## Hf2TiN2 (space group R3m)
PET-MAD-S 1.6 (machine-learned potential) results
lowest optical phonon at the zone centre (negative if imaginary): 58.83 cm⁻¹

## Nb5Ta8 (space group P-1)
r2SCAN results
nearest neighbours (Nb–Nb): 2.79 Å
nearest neighbours (Ta–Nb): 2.82 Å